Calculated properties

AlGaTe2 (P-6m2) / r2SCAN+D3(BJ) / unit cell volume (8 atoms): 246.8 Å³ / volume per atom: 30.85 Å³
Cd5S2Se3 (I-4m2) / PET-OMAD-S+D3(BJ) (machine-learned potential) / unit cell volume: 518.3 Å³ / number of formula units Z: 2
tetragonal barium titanate (P4mm) / PBEsol / volume of the conventional unit cell: 63.28 Å³ / number of formula units Z: 1 / volume per atom: 12.66 Å³
Rh3ScB2 (P6/mmm) / r2SCAN / volume of the unit cell (Z = 1): 75.30 Å³
VIn2O5 (Cmcm) / r2SCAN+D3(BJ)-ATM / unit cell volume: 418.2 Å³ / number of atoms in the cell: 32
CuNi3 (Cmmm) / PBE / volume of the conventional unit cell: 89.84 Å³ / number of formula units Z: 2
Cd2SiTe4 (I-42m) / MACE-MPA-0 (machine-learned potential) / conventional cell volume (14 atoms): 504.6 Å³ / volume per atom: 36.04 Å³
B2 LaMg (Pm-3m) / PBE+D3 / cell volume: 59.34 Å³ / number of atoms in the cell: 2